| crystal | symmetry | functional | resistivity–mean free path product along the worst axis [×10⁻¹⁶ Ω m²] | spin polarization P of the electric current [%] |
|---|---|---|---|---|
| Co₁₂Si₇Y₂ | P6̄, no. 174 | r²SCAN | 49.7 | 15 |